Crystal  Space group  Method  Result
barium calcium lithium phosphide BaCaLi2P2  P-3m1  DFT-r2SCAN  volume of the unit cell 132.1 Å³; number of formula units Z 1; volume per atom 22.02 Å³
HfSiO4 (hafnium(IV) silicate)  Cmmm  DFT (LDA)  volume of the unit cell (Z = 2) 119.6 Å³
molybdenum carbide Mo3C2  R-3c  DFT (LDA)  volume of the unit cell (hexagonal axes, 30 atoms) 341.4 Å³
barium indium telluride BaIn2Te4  Ama2  r²SCAN+rVV10  volume of the unit cell 1073 Å³; number of formula units Z 4; volume per atom 38.33 Å³
Ba2H3Cl  P-3m1  r²SCAN+rVV10  volume of the unit cell (6 atoms) 121.0 Å³
Nb3V3Pt2  R32  DFT-r2SCAN  volume of the unit cell (hexagonal axes, Z = 3) 373.1 Å³
silver cadmium tin sulfide Ag2CdSnS4  I-42m  PET-MAD-S 1.6+D3(BJ) (machine-learned potential)  volume of the unit cell (Z = 2) 386.3 Å³
Ru-In-Ga compound RuInGa2  P4_2/mnm  r²SCAN+rVV10  volume of the unit cell (Z = 4) 298.9 Å³; volume per atom 18.68 Å³
Ni-Hf-Ti compound Ni9Hf4Ti5  P31m  DFT-r2SCAN  volume of the unit cell (Z = 1) 260.2 Å³; volume per atom 14.45 Å³
vanadium chromium boride VCrB2  Amm2  DFT-PBEsol  volume of the unit cell (8 atoms) 67.84 Å³; volume per atom 8.480 Å³
SnZnCuNaS4  I-4  DFT (LDA)  volume of the unit cell (16 atoms) 335.2 Å³; volume per atom 20.95 Å³
ordered Si3Sb1.5As0.5  R3m  HSE06+D3  volume of the unit cell (hexagonal axes, 30 atoms) 722.7 Å³
V2CGa  R-3m  optB86b-vdW  volume of the unit cell (hexagonal axes) 142.7 Å³; number of atoms in the cell 12
magnesium indium oxide Mg3In2O6  C2/m  DFT-HSE06  volume of the unit cell (22 atoms) 248.6 Å³
Ba3OTe2  P4/nmm  r²SCAN+rVV10  volume of the unit cell 429.1 Å³; number of atoms in the cell 12
Al2Na2Se3S  P1  DFT-PBEsol  volume of the unit cell 188.5 Å³; number of atoms in the cell 8; volume per atom 23.56 Å³
Li-Zn compound Li3Zn  I4/mmm  PET-OMAD-S (machine-learned potential)  volume of the unit cell (8 atoms) 127.0 Å³
MgNa2SiS4  I-42m  DFT-r2SCAN  volume of the unit cell (16 atoms) 323.4 Å³
Ga3InPAs3  Pm  DFT-PBEsol  volume of the unit cell 186.7 Å³; number of formula units Z 1; volume per atom 23.34 Å³
strontium lanthanum manganese oxide Sr3LaMn2O8  Amm2  r²SCAN+U  volume of the unit cell 370.4 Å³; number of formula units Z 2
Co2VGa  Fm-3m  optB86b-vdW  volume of the unit cell (Z = 4) 187.0 Å³
thallium actinium neptunium oxide Tl4AcNp3O12  Im-3m  DFT-r2SCAN  volume of the unit cell (40 atoms) 677.6 Å³
Zr-Cu compound ZrCu  P4/nmm  MACE-MPA-0 (machine-learned potential)  volume of the unit cell (4 atoms) 70.24 Å³
BiB2O3F3  P1  DFT-r2SCAN  volume of the unit cell 110.6 Å³; number of atoms in the cell 9